Computed values

WSbBi (Pmn2_1) by PW91 → volume of the conventional unit cell (6 atoms) 154.4 Å³, volume per atom 25.73 Å³
CuInS2 (Pna21) by GGA-PBEsol → volume of the conventional unit cell 331.9 Å³, number of formula units Z 4
metallic silver (Ag) (I4/mmm) by GGA-PBEsol → unit cell volume (2 atoms) 33.58 Å³
LiZnSO4F (C2/c) by SevenNet-l3i5 (machine-learned potential) → cell volume V (Z = 4) 375.7 Å³, volume per atom 11.74 Å³
manganese monoselenide (MnSe) (I-4m2) by HSE → cell volume 103.2 Å³, number of formula units Z 2
Al2Mg3N4 (C2/c) by GGA-PBE → cell volume (Z = 4) 397.9 Å³
C6H5BKN3 (P-1) by r²SCAN+rVV10 → volume of the conventional unit cell 841.6 Å³, number of formula units Z 4, volume per atom 13.15 Å³
NaRbI2 (R-3m) by r²SCAN → conventional cell volume (hexagonal axes, 12 atoms) 498.5 Å³, volume per atom 41.54 Å³